Cd5SnS2Se4 (P3m1) was studied in PET-OMat-S (machine-learned potential), where its conventional cell volume equals 358.4 Å³, its number of formula units Z equals 1 and its volume per atom equals 29.87 Å³.
Ta3Ge (I-4, No. 82) was studied in PET-MAD-S 1.6 (machine-learned potential), where its conventional cell volume equals 551.9 Å³, its number of atoms in the cell equals 32 and its volume per atom equals 17.25 Å³.